Ga2Pt2YLi [P-3m1] by r2SCAN meta-GGA → highest nuclear quadrupole resonance frequency of gallium 18.5 MHz
RhYBa2O6 [Fm-3m] by r2SCAN meta-GGA → highest nuclear quadrupole resonance frequency of oxygen 1.27 MHz
ScRbFr2Cl6 [Fm-3m] by r²SCAN+rVV10 → highest nuclear quadrupole resonance frequency of chlorine 4.02 MHz
Cs2MnPdBr6 [Fm-3m] by r²SCAN+U+rVV10 → highest nuclear quadrupole resonance frequency of bromine 128 MHz
Hg2AgLiBr6 [R-3] by r²SCAN+rVV10 → highest nuclear quadrupole resonance frequency of bromine 132 MHz
Co4Y3Ge4 [I-43m] by r2SCAN meta-GGA → highest nuclear quadrupole resonance frequency of germanium 8.49 MHz
VScSr2O6 [Fm-3m] by r2SCAN meta-GGA → highest nuclear quadrupole resonance frequency of oxygen 0.305 MHz